compound; space group; functional; remark; result; lab value
Sc₃Cu₂CsTe₆; C2/m, monoclinic; r2SCAN+rVV10; -; "E above hull 0.0 meV/atom; atomisation energy per atom 4.21 eV atom⁻¹; ρ_calc 5.54 g/cm3; formation energy with SOC -1.142 eV atom⁻¹"; -
ZrEr₂S₅; Pnma, orthorhombic; DFT (r2SCAN); 4f levels left out; "E above hull 11 meV/atom; ρ_calc 6.09 g/cm3"; -
CuAl2Br8; C2/m; r2SCAN+rVV10; -; "E above hull 13 meV/atom; atomisation energy per atom 3.14 eV atom⁻¹; ρ_calc 3.77 g/cm3"; -
RhZrAs; F4̄3m, cubic; DFT (r2SCAN); -; "E above hull 9 meV/atom; atomisation energy per atom 5.82 eV atom⁻¹; ρ_calc 7.98 g/cm3"; -
C₁₀H₆Cl₆CuN₂; C2/c, monoclinic; r2SCAN+rVV10; -; "E above hull 234 meV/atom; atomisation energy per atom 4.67 eV atom⁻¹; ρ_calc 2.01 g/cm3"; -
Sr₂PO₄Cl; Pbcm, orthorhombic; DFT (r2SCAN); -; "E above hull 0.0 meV/atom; atomisation energy per atom 5.59 eV atom⁻¹; ρ_calc 3.80 g/cm3"; -
double perovskite NbNdBa₂O₆; -; DFT (r2SCAN); 4f levels left out; "E above hull 0.0 meV/atom; ρ_calc 6.36 g/cm3"; NbNdBa2O6 (Fm-3m): density 6.534 g/cm³
Al₂BaBr₈; P2/c, monoclinic; r2SCAN+rVV10; -; "E above hull 0.0 meV/atom; atomisation energy per atom 3.59 eV atom⁻¹; ρ_calc 3.60 g/cm3"; -
GaAgKF₆; C2, monoclinic; DFT (r2SCAN); -; "E above hull 44 meV/atom; atomisation energy per atom 3.73 eV atom⁻¹; ρ_calc 3.73 g/cm3"; -
RbNa2AgO2; Pnnm; DFT (r2SCAN); -; "E above hull 12 meV/atom; atomisation energy per atom 3.01 eV atom⁻¹; ρ_calc 3.98 g/cm3"; -
K14Fe4O13; P21/c; r2SCAN+U; -; "E above hull 0.0 meV/atom; ρ_calc 2.82 g/cm3"; -
K₅As₃O₁₀; P2₁2₁2₁, orthorhombic; DFT (r2SCAN); -; "E above hull 0.0 meV/atom; atomisation energy per atom 4.09 eV atom⁻¹; ρ_calc 3.16 g/cm3"; -